{"compound": "CsTlGe2I6", "space_group": "R3", "method": "the learned potential PET-MAD, at its own relaxed structure and not DFT's", "equilibrium volume predicted by a machine-learned interatomic potential [Å^3/atom]": 43.74, "formation energy E_f from a purely MLIP-based relaxation [eV per atom]": -0.697, "ΔE_hull from MLFF-only structural relaxation [meV atom⁻¹]": 22}